First-principles data

compound, space group, functional, result
Y6BiP3S2, C2/m, r2SCAN meta-GGA, elastic stiffness constant C44 81.8 GPa; elastic stiffness constant C55 49.1 GPa; elastic stiffness constant C66 43.8 GPa; elastic stiffness constant C15 19.5 GPa; elastic stiffness constant C25 -8.7 GPa; elastic stiffness constant C35 -7.1 GPa
Co2Ni8Rh, C2/m, r2SCAN meta-GGA, elastic stiffness constant C46 -5.7 GPa
TaCl4F, I-4, r²SCAN+rVV10, elastic stiffness constant C16 -2.0 GPa
Sc3Au2In2, Cmmm, r2SCAN meta-GGA, elastic stiffness constant C11 125 GPa; elastic stiffness constant C12 80.5 GPa; elastic stiffness constant C13 67.7 GPa; elastic stiffness constant C22 155 GPa; elastic stiffness constant C23 35.6 GPa; elastic stiffness constant C33 124 GPa
RbEr(SeO3)Cl2, P2_1/c, r2SCAN meta-GGA, elastic stiffness constant C46 -2.8 GPa
Fe3Co, R-3m, r2SCAN meta-GGA, elastic stiffness constant C11 359 GPa; elastic stiffness constant C12 119 GPa; elastic stiffness constant C13 120 GPa; elastic stiffness constant C33 327 GPa; elastic stiffness constant C44 92.7 GPa; elastic stiffness constant C14 -29.8 GPa
Co2SiO4, Imma, r²SCAN+U, elastic stiffness constant C44 77.1 GPa; elastic stiffness constant C55 82.7 GPa; elastic stiffness constant C66 77.4 GPa
CaAg2GaAl, Imm2, r2SCAN meta-GGA, elastic stiffness constant C44 18.1 GPa; elastic stiffness constant C55 22.4 GPa; elastic stiffness constant C66 19.0 GPa